Calculations on Ti4C3S (#194) with DFT (r2SCAN) yield an elastic constant C11 of 437 GPa, an elastic constant C12 of 100 GPa, an elastic constant C13 of 118 GPa, an elastic constant C33 of 423 GPa and an elastic constant C44 of 172 GPa.

With DFT (r2SCAN), we obtain for Pr3Si2S8I (C2/c) an elastic constant C44 of 30.8 GPa, an elastic constant C55 of 17.4 GPa, an elastic constant C66 of 30.0 GPa, an elastic constant C15 of 0.3 GPa, an elastic constant C25 of -7.7 GPa and an elastic constant C35 of -11.6 GPa.

Calculations on NbNi2Pt6 (#12) with DFT (r2SCAN) yield an elastic constant C46 of 0.9 GPa.

With DFT (r2SCAN), we obtain for Sr2LaSi6 (#191) (remark: elastically unstable) an elastic constant C11 of 67.6 GPa, an elastic constant C12 of 82.8 GPa, an elastic constant C13 of 40.2 GPa, an elastic constant C33 of 106 GPa and an elastic constant C44 of 52.1 GPa.